According to r2SCAN+U, BaSrNiO4 (I4mm) has a spin polarization at the Fermi level of 100 %.